{"formula": "LaPdCuGe2", "sg": "I-4m2", "xc": "r²SCAN", "ΔSC [meV]": 0.028, "λL [nm]": 43, "ξ [nm]": 4100, "electronic heat capacity coefficient renormalised by electron-phonon coupling [mJ/(K² mol of formula units)]": 5.9, "electronic density of states N(EF) for both spin directions [per eV per atom]": 0.36, "ħΩ_p [eV]": 5.4}
{"formula": "tin triphosphide", "sg": "R-3m", "xc": "PBEsol + spin-orbit coupling", "ΔSC [meV]": 0.095, "λL [nm]": 68, "ξ [nm]": 910, "electronic heat capacity coefficient renormalised by electron-phonon coupling [mJ/(K² mol of formula units)]": 3.6, "electronic density of states N(EF) for both spin directions [per eV per atom]": 0.26, "ħΩ_p [eV]": 3.5}
{"formula": "AlGa4Rh", "sg": "I4/mcm", "xc": "r²SCAN", "ΔSC [meV]": 0.98, "spread in the pairing gap Δ [%]": 36, "λL [nm]": 65, "ξ [nm]": 60, "electronic heat capacity coefficient renormalised by electron-phonon coupling [mJ/(K² mol of formula units)]": 10, "electronic density of states N(EF) for both spin directions [per eV per atom]": 0.39}
{"formula": "GaHf2Sb3", "sg": "P-4m2", "xc": "PBEsol + spin-orbit coupling", "ΔSC [meV]": 0.059, "λL [nm]": 61, "ξ [nm]": 1400, "electronic heat capacity coefficient renormalised by electron-phonon coupling [mJ/(K² mol of formula units)]": 8.1, "electronic density of states N(EF) for both spin directions [per eV per atom]": 0.40, "ħΩ_p [eV]": 3.8}
{"formula": "NiIr2", "sg": "Immm", "xc": "r²SCAN", "ΔSC [meV]": 0.026, "λL [nm]": 36, "ξ [nm]": 2600, "electronic heat capacity coefficient renormalised by electron-phonon coupling [mJ/(K² mol of formula units)]": 9.6, "electronic density of states N(EF) for both spin directions [per eV per atom]": 0.99, "ħΩ_p [eV]": 6.3}
{"formula": "SnPtSi", "sg": "R-3m", "xc": "r²SCAN", "ΔSC [meV]": 0.38, "spread in the pairing gap Δ [%]": 18, "λL [nm]": 36, "ξ [nm]": 340, "electronic heat capacity coefficient renormalised by electron-phonon coupling [mJ/(K² mol of formula units)]": 4.2, "electronic density of states N(EF) for both spin directions [per eV per atom]": 0.35}